DFT results

Q: What does DFT-r2SCAN give for Sc3Pd4Ge4 (space group Immm)?
A: The ΔE_hull is 9 meV atom⁻¹, the cohesive energy is 4.86 eV/atom, the density of states at the Fermi level is 0.55 per eV per atom, the bare Sommerfeld coefficient is 14.3 mJ/(mol K²) and the crystal density is 7.51 g/cm^3.

Task: estimate the DFT-r2SCAN result for InIr5Sc4 (space group P4/mmm).
Answer: ΔE_hull 24 meV atom⁻¹, cohesive energy 6.36 eV/atom, density of states at the Fermi level 0.15 per eV per atom, bare Sommerfeld coefficient 3.5 mJ/(mol K²), crystal density 12.57 g/cm^3 and formation energy with SOC -0.923 eV/atom

Task: estimate the PBEsol+DMFT result for Ni3TiGe2 (space group P6_3/mmc).
Answer: Sommerfeld coefficient γ 11.604 mJ/(mol K²)

Q: What does PBEsol+DMFT give for AgMo (space group R-3m)?
A: The Sommerfeld coefficient γ is 4.040 mJ/(mol K²).